[r2SCAN+U] orthorhombic ZnMn2F6 (space group Pnnm): cell volume per atom = 13.3 A^3/atom
[r2SCAN] Mg2Cd3Te5 (space group R-3m): cell volume per atom = 27.5 A^3/atom
[r2SCAN] AuCuSi (space group F-43m): cell volume per atom = 15.8 A^3/atom
[r2SCAN] Ca2Pt4GeSb3 (space group P-4m2): cell volume per atom = 21.7 A^3/atom